Calculated properties

When Ca3Pt4Ga2 in C2/m is calculated with DFT (r2SCAN), the reflectance (450 nm) is 46 %, the reflectance (550 nm) is 49 %, the reflectance (633 nm) is 53 % and the reflectance (650 nm) is 55 %.